Computed values

a Pnma IrSi(011) contact on Cmcm InPO4(010) was studied in r2SCAN+rVV10 with HSE06 band edges (remark: this method failed a lab check: a barrier's change between two metals on one substrate), where its φBn equals 1.92 eV and its φBp equals 2.61 eV.

Within r2SCAN, Ba2AuP (space group R-3m) is found to have an average volume per atom of 36.7 A^3/atom.

Within r2SCAN, HfCuSiAs (space group P4/nmm) is found to have a formation enthalpy of -0.59 eV atom⁻¹.

P-type carriers in HgCd3S4 (space group Pmn21) was studied in HSE06 + SOC, where its largest ratio of power factor to scattering time at 300 K with a thermopower of at least 100 μV/K in magnitude equals 10 ×10¹⁰ W/(m K² s).

Within HSE06, Na3Mg2CoO6 (space group C2/m) is found to have a theoretical Eg of 2.13 eV.

CsCo2P2 (space group I4/mmm) was studied in r2SCAN, where its average volume per atom equals 19.7 A^3/atom.

MgSn (space group P4/mmm) was studied in r2SCAN, where its bulk modulus equals 51 GPa.

PtBe5 (space group F-43m) was studied in HSE06 + SOC, where its intrinsic S at T = 300 K (DOS scattering model) equals 400 μV K⁻¹, its intrinsic S at T = 600 K (DOS scattering model) equals 262 μV K⁻¹ and its intrinsic S at T = 900 K (DOS scattering model) equals 194 μV K⁻¹.

Y6AuTe3S2 (space group C2/m) was studied in r2SCAN+rVV10, where its bare Drude plasma energy equals 2.38 eV, its energy of the lowest plasmon mode equals 15.76 eV, its solar absorptance of an opaque sample equals 56 %, its daylight transmittance of a 10 nm film equals 52 %, its hyperbolic window width equals 0.00 eV and its mean imaginary part of the interband dielectric function from 800 to 2500 nm equals 24.

Within r2SCAN+U, MnTaMoO6 (space group P42nm) (at 600 kelvin) is found to have a median mean free path (MFP) of heat-conducting phonons of 8.5 nm, a median group velocity vg of the heat carriers of 3.0 km s⁻¹ and a median lifetime of heat-carrying phonons of 2.2 ps.

P63/mmc Sc2O2S(0001) deposited on F-43m CdTe(110), fit 3 was studied in r2SCAN+rVV10 with HSE06 band edges, where its valence band offset Ev(Sc2O2S) − Ev(CdTe) equals -0.798 eV and its conduction band offset Ec(Sc2O2S) − Ec(CdTe) equals 1.15 eV.

SrMg2Ni (space group Cmcm) was studied in r2SCAN, where its theoretical Eg equals 0.00 eV.

Within r2SCAN+rVV10, Rb2NaBiBr6 (space group P21/c) is found to have an E(VB) − E(VB−1) of 0.00 eV.

K3Pm2TbSe6 (space group C2/m) was studied in r2SCAN+rVV10 (remark: 4f levels left out), where its E_above_hull equals 1 meV atom⁻¹ and its mass per unit volume equals 4.87 g/cm3.

Mo4N3 (space group I4/mmm) was studied in PET-OMat-S (machine-learned potential), where its min. optical phonon freq. at Γ (imag. as negative) equals -220.1 cm^-1.

NbCo8 (space group I4/mmm) was studied in r2SCAN, where its imaginary part of the interband dielectric function at 0.5 eV equals 99, its imaginary part of the interband dielectric function at 0.75 eV equals 55, its imaginary part of the interband dielectric function at 1 eV equals 42, its imaginary part of the interband dielectric function at 1.25 eV equals 44, its imaginary part of the interband dielectric function at 1.5 eV equals 41 and its imaginary part of the interband dielectric function at 2 eV equals 31.